r2SCAN+rVV10 predicts that AgFe2InTe4 (space group I-42m) has a conventional cell volume (16 atoms) of 485.8 Å³.
DFT-PBEsol gives RhCuAl2 (space group P63mc) a conventional cell volume (Z = 2) of 113.2 Å³.
DFT-PBEsol gives BaAgS2 (space group P4/mmm) a conventional cell volume (Z = 1) of 100.1 Å³.
DFT-HSE06 gives Na3OCl (space group Pm-3m) a conventional cell volume (Z = 1) of 90.15 Å³.
DFT-r2SCAN predicts that BiNi2O4 (space group Fd-3m) has a conventional cell volume of 668.6 Å³ and a number of formula units Z of 8.
DFT-PBEsol predicts that CoNi3Al4 (space group R-3m) has a conventional cell volume (hexagonal axes, 24 atoms) of 279.1 Å³ and a volume per atom of 11.63 Å³.
PET-OMAD-S (machine-learned potential) gives Ir2GaBi (space group P-6m2) a conventional cell volume of 74.89 Å³, a number of atoms in the cell of 4 and a volume per atom of 18.72 Å³.
r2SCAN+rVV10 gives BaTe3 (space group P-421m) a conventional cell volume (8 atoms) of 280.2 Å³.
PBE+D3(BJ) predicts that 1T-TiSe2 (space group P-3m1) has a conventional cell volume of 61.48 Å³ and a number of formula units Z of 1.
DFT-HSE06 gives HfPdAgSi2 (space group I-4m2) a conventional cell volume (Z = 2) of 161.1 Å³ and a volume per atom of 16.11 Å³.
DFT-r2SCAN predicts that YMgGa4 (space group P-6m2) has a conventional cell volume (Z = 1) of 113.8 Å³.
PBE+D3(BJ) predicts that AlB3Sb2P2 (space group Pmm2) has a conventional cell volume (8 atoms) of 154.7 Å³.
DFT-PBE predicts that AlB2-type VB2 (space group P6/mmm) has a conventional cell volume (3 atoms) of 23.49 Å³.
r2SCAN+U predicts that CoHf2O5 (space group Cmc21) has a conventional cell volume (Z = 4) of 428.2 Å³ and a volume per atom of 13.38 Å³.
DFT-r2SCAN gives Sr2InGa (space group P4/mmm) a conventional cell volume (4 atoms) of 126.0 Å³.
DFT-PBE predicts that Co5Ga3GeSi (space group Cmcm) has a conventional cell volume of 509.6 Å³ and a number of atoms in the cell of 40.
DFT (LDA) gives Al2SbAs (space group P-4m2) a conventional cell volume of 306.1 Å³ and a number of atoms in the cell of 12.
DFT-r2SCAN gives Sc2In2S (space group R-3m) a conventional cell volume (hexagonal axes) of 338.7 Å³, a number of atoms in the cell of 15 and a volume per atom of 22.58 Å³.
SOGGA predicts that Ti2Pt (space group C2/m) has a conventional cell volume of 92.14 Å³, a number of atoms in the cell of 6 and a volume per atom of 15.36 Å³.
AM05 gives Cd3Zn3S2Se4 (space group P3m1) a conventional cell volume of 292.6 Å³ and a number of atoms in the cell of 12.
r2SCAN+rVV10 gives CaPdO3 (space group Cmcm) a conventional cell volume of 221.8 Å³ and a number of formula units Z of 4.
PET-OMAD-S (machine-learned potential) predicts that YCuSe2 (space group C2/m) has a conventional cell volume (16 atoms) of 356.0 Å³ and a volume per atom of 22.25 Å³.
MACE-MPA-0 (machine-learned potential) gives CaS (space group P63/mmc) a conventional cell volume (4 atoms) of 114.8 Å³.
rev-vdW-DF2 gives Rb2GeS3 (space group C2/m) a conventional cell volume of 725.8 Å³ and a number of formula units Z of 4.